DFT results

We ran r2SCAN+rVV10 on K5BrCl4 (R-3m, rhombohedral) and found that its mean atoms-in-molecules (AIM) charge on K is 0.85 e, its mean atoms-in-molecules (AIM) charge on Br is -0.83 e and its mean atoms-in-molecules (AIM) charge on Cl is -0.85 e. We ran r2SCAN+rVV10 on C10H8Br2CdCl2N2 (P21/c) and found that its mean atoms-in-molecules (AIM) charge on N is -1.33 e, its mean atoms-in-molecules (AIM) charge on H is 0.11 e, its mean atoms-in-molecules (AIM) charge on Cd is 1.24 e, its mean atoms-in-molecules (AIM) charge on C is 0.20 e, its mean atoms-in-molecules (AIM) charge on Br is -0.05 e and its mean atoms-in-molecules (AIM) charge on Cl is -0.68 e.